DFT results

Cd₂HgMgS₄ in I4̄2m, #121
functional: r2SCAN meta-GGA
powder d: 14.7 pm/V
largest d with pump and harmonic polarised alike: 20.1 pm/V
Miller ratio: 0.163 pm/V

tetragonal bismuth(III) oxyiodide in P4/nmm, #129, CB electrons
functional: r²SCAN+SOC
highest power factor over relaxation time (300 K): 6.0 ×10¹⁰ W/(m K² s)
highest power factor over relaxation time (600 K): 11 ×10¹⁰ W/(m K² s)
highest power factor over relaxation time (900 K): 20 ×10¹⁰ W/(m K² s)

Y₂SeS in R3̄m, #166
functional: r2SCAN meta-GGA
shear modulus: 43.4 GPa
Young's modulus: 112 GPa
Poisson ratio: 0.29
density: 5.31 g/cm³
hydrostatic bulk modulus: 88.3 GPa
universal anisotropy index: 2.4

NpH2 in Fm-3m, (110) surface, ending in NpH2 over NpH2
functional: r2SCAN meta-GGA
outer atoms move out from slab middle (Np): -0.14 Å
outer atoms move out from slab middle (H): 0.05 Å

SrIr2Sb2 in C2/m
functional: r2SCAN meta-GGA
field gradient Vzz (Sr): -6.58 ×10²¹ V/m²
field gradient's asymmetry (Sr): 0.38
quadrupole coupling size (Sr): 48.6 MHz
highest NQR line (Sr): 8.00 MHz
field gradient Vzz (Sb): 20.5 ×10²¹ V/m²
field gradient's asymmetry (Sb): 0.04

HfBi₂CaO₆ in R3, #146, hafnium vacancy defect (VHf), in the growth that favours it most
functional: r²SCAN with HSE06 band edges
formation energy with Fermi level in mid gap: 0.92 eV

LaPtGe₂Sn in I4mm, #107
functional: SevenNet-l3i5 (machine-learned potential)
shear modulus (Hill average): 5.04 GPa
Young's modulus (Hill average): 14.83 GPa
elastic constant C11: 104.8 GPa
elastic constant C12: 82.54 GPa
elastic constant C13: 75.27 GPa
elastic constant C33: 103.6 GPa

silicon diphosphate in P6₃/m, #176, +1% biaxial strain in the (0001) plane
functional: revTPSS
electron effective mass: 0.53 electron masses

IrFe₄ in I4/m, #87, -2.4% biaxial strain in the (100) plane
functional: PBEsol+DMFT
largest lasting moment of a d shell in the paramagnet: 1.871 μB
largest instantaneous moment of a d shell: 2.385 μB

BiAsS3 in Pnma, (010) surface, 3.8 Å film
functional: r2SCAN meta-GGA
surface ionization energy: 5.73 eV

AlBiS₃ in P2₁/c, #14
functional: r²SCAN+rVV10
hole mass (at 7° from the normal to the bc plane): 0.81 m_e
hole mass (along b): 1.3 m_e
hole mass (at 7° from c): 1.6 m_e

ZnCu₃O₄ in P4̄m2, #115
functional: r2SCAN meta-GGA
computed band gap: 0.44 eV